compound, symmetry, theory, result
COSCl2, P21/c, r2SCAN+D4, mass per unit volume 2.02 g/cc; formation energy with respect to competing phases 97 meV atom⁻¹
SrRh2Cu3, Cmmm, r2SCAN meta-GGA, mass per unit volume 8.25 g/cc; cohesive energy Ec 4.19 eV per atom; density of states at the Fermi energy 0.471 per eV per atom
HfZrIr, "Fmmm, No. 69", r2SCAN+rVV10, mass per unit volume 12.86 g/cc; formation energy with respect to competing phases 63 meV atom⁻¹; cohesive energy Ec 7.48 eV per atom; density of states at the Fermi energy 0.79 per eV per atom
Li2Mn3Te4, "I-42m, No. 121", HSE06 hybrid DFT, mass per unit volume 4.24 g/cc